Computed values

When AgCm3SnS7 (P63) is calculated with DFT (r2SCAN), the volume is 22.5 Å³/atom.
We ran vdW-DF3-opt2 on a (10-10) film of lanthanum indium antimonide (La6In2Sb) (about 8 Å thick (on the ordered crystal's own axes), with Ga for the outermost In) (remark: doubtful) and found that its density of states within about 0.2 eV of the Fermi level is 1.457 states/eV per atom.
We ran HSE06 + spin-orbit coupling on electrons in AlKAs2O7 (P-1) and found that its highest power factor over relaxation time (300 K) is 2.9 ×10¹⁰ W/(m K² s), its highest power factor over relaxation time (600 K) is 7.9 ×10¹⁰ W/(m K² s) and its highest power factor over relaxation time (900 K) is 14 ×10¹⁰ W/(m K² s).
We ran the RPA on formation and cohesion (on r2SCAN's orbitals) on titanium indium nitride (Ti2In2N) (R-3m) and found that its cohesive energy by the RPA is 4.62 eV per atom.
When TiV8 (C2/m) is calculated with DFT (r2SCAN), the calculated band gap is 0.00 eV.
We ran HSE06 + spin-orbit coupling on holes in Ca2BN2H (Pnma) and found that its highest power factor over relaxation time (300 K) is 12 ×10¹⁰ W/(m K² s), its highest power factor over relaxation time (600 K) is 26 ×10¹⁰ W/(m K² s) and its highest power factor over relaxation time (900 K) is 35 ×10¹⁰ W/(m K² s).
When Rb5SbS4Br2 (Amm2) is calculated with r2SCAN+rVV10, the energy above hull is 55 meV/atom, the cohesive energy is 3.18 eV/atom, the density is 3.13 g/cm³ and the formation energy with spin-orbit coupling is -1.328 eV/atom.
We ran DFT (r2SCAN) on Ti3Cu intermetallic (Pm-3n) and found that its formation energy is -0.06 eV/atom.
When K3RbAu2Sb2 (Pm) is calculated with MACE-MPA-0 (machine-learned potential), the lowest optical phonon at the zone centre (negative if imaginary) is 26.60 cm⁻¹.
When a film of Cmcm Al2TiO5 (010) on Pm-3m BaSnO3 (110) is calculated with r2SCAN+rVV10, the work of separation is 1.66 J/m², the shortest distance across is 1.79 Å and the interface dipole is 1.51 eV.
When scandium nitride (Sc2N) (I41/amd) is calculated with DFT (r2SCAN), the resistivity times mean free path, ρλ (along c) is 16.88 10⁻¹⁶ Ω m² and the energy relative to the P63mc structure is 10.64 meV/atom.
When hafnium tin arsenide (Hf6Sn2As) (P-62m) is calculated with DFT (r2SCAN), the interband ε2 (3 eV) is 11 and the interband ε2 (5 eV) is 8.8.